{"compound": "hexagonal Th3Ir2CuGa3", "space_group": "P-62m", "method": "r2SCAN", "net magnetic moment [μB/formula unit]": 0.00}
{"compound": "rhombohedral FeCo4Ni2", "space_group": "R3m", "method": "MGGAC", "remark": "another spin order may be lower", "net magnetic moment [μB/formula unit]": 11.29}
{"compound": "tetragonal YPd5Be2", "space_group": "I4/mmm", "method": "r2SCAN", "net magnetic moment [μB/formula unit]": 0.00}
{"compound": "Ni3Co3Al2", "space_group": "P-6m2", "method": "revPBE", "remark": "another spin order may be lower", "net magnetic moment [μB/formula unit]": 4.52}
{"compound": "monoclinic HfZrBr4", "space_group": "Pm", "method": "r²SCAN+rVV10", "net magnetic moment [μB/formula unit]": 0.00}
{"compound": "BaLaFeTaO6", "space_group": "I-4", "method": "r2SCAN", "remark": "another spin order may be lower", "net magnetic moment [μB/formula unit]": 4.0}
{"compound": "tetragonal Hf3NbOs4", "space_group": "I4/mmm", "method": "r2SCAN", "net magnetic moment [μB/formula unit]": 0.00}
{"compound": "orthorhombic PrC12Br2", "space_group": "Fmmm", "method": "r²SCAN+rVV10", "remark": "4f moments left out", "net magnetic moment [μB/formula unit]": 0.00}
{"compound": "orthorhombic NbSiP", "space_group": "Pnma", "method": "r2SCAN", "net magnetic moment [μB/formula unit]": 0.00}
{"compound": "monoclinic RuO4", "space_group": "C2/c", "method": "r2SCAN", "net magnetic moment [μB/formula unit]": 0.00}
{"compound": "rhombohedral Y5N3F4", "space_group": "R-3m", "method": "r²SCAN+D4", "net magnetic moment [μB/formula unit]": 0.00}
{"compound": "tetragonal KTcCl6", "space_group": "I-4", "method": "r²SCAN+rVV10", "net magnetic moment [μB/formula unit]": 2.0}
{"compound": "TmNiAl2", "space_group": "Cmcm", "method": "r2SCAN", "remark": "4f moments left out", "net magnetic moment [μB/formula unit]": 0.00}
{"compound": "monoclinic WMo35N19", "space_group": "Cm", "method": "r2SCAN", "net magnetic moment [μB/formula unit]": 0.00}
{"compound": "MnNi3O4", "space_group": "P2/m", "method": "PBE", "net magnetic moment [μB/formula unit]": 0.00}
{"compound": "orthorhombic SnB2O4", "space_group": "Pbcn", "method": "HSE06", "net magnetic moment [μB/formula unit]": 0.00}
{"compound": "triclinic Hf8Ge13Te3", "space_group": "P-1", "method": "r2SCAN", "net magnetic moment [μB/formula unit]": 0.00}
{"compound": "orthorhombic PbRuO3", "space_group": "Imma", "method": "PBE", "net magnetic moment [μB/formula unit]": 1.22}
{"compound": "PdNiBr6", "space_group": "R-3", "method": "mBEEF", "remark": "not the ground state", "net magnetic moment [μB/formula unit]": 2.0}
{"compound": "orthorhombic BaYCuTe3", "space_group": "Cmcm", "method": "r²SCAN+rVV10", "net magnetic moment [μB/formula unit]": 0.00}
{"compound": "rhombohedral K4ZnAs2", "space_group": "R-3m", "method": "PBE", "net magnetic moment [μB/formula unit]": 0.00}
{"compound": "tetragonal La2GeH2", "space_group": "I4/mmm", "method": "HSE06", "net magnetic moment [μB/formula unit]": 0.00}
{"compound": "Mn3Al2B3", "space_group": "Cmcm", "method": "r2SCAN", "net magnetic moment [μB/formula unit]": 0.00}
{"compound": "triclinic K2Co(CO3)2", "space_group": "P-1", "method": "r²SCAN+rVV10", "net magnetic moment [μB/formula unit]": 0.00}
{"compound": "monoclinic TaCo3CuAs4", "space_group": "Pm", "method": "r²SCAN+rVV10", "net magnetic moment [μB/formula unit]": 0.00}
{"compound": "monoclinic Cr8Ni3Zn", "space_group": "C2/m", "method": "r2SCAN", "net magnetic moment [μB/formula unit]": 0.04}
{"compound": "CsKMoBr6", "space_group": "F-43m", "method": "HISS", "remark": "another spin order may be lower", "net magnetic moment [μB/formula unit]": 2.00}
{"compound": "Ca2Ti2P2H", "space_group": "I4/mmm", "method": "r²SCAN+rVV10", "net magnetic moment [μB/formula unit]": 0.00}
{"compound": "Ta3Fe2Si3", "space_group": "Cmcm", "method": "PBE", "net magnetic moment [μB/formula unit]": 0.00}
{"compound": "orthorhombic EuGa2Se4", "space_group": "Cccm", "method": "PBE+U", "remark": "other calculations of this phase find no net moment", "net magnetic moment [μB/formula unit]": 7.0}
{"compound": "orthorhombic BaSi6ON8", "space_group": "Pnnm", "method": "r2SCAN", "net magnetic moment [μB/formula unit]": 0.00}
{"compound": "pyrite-type PtBi2", "method": "r2SCAN", "net magnetic moment [μB/formula unit]": 0.00}